Calculations on Sr3Au4Sb4 (Immm) with r2SCAN+rVV10 yield a states at Fermi level with spin-orbit coupling of 0.29 per eV per atom.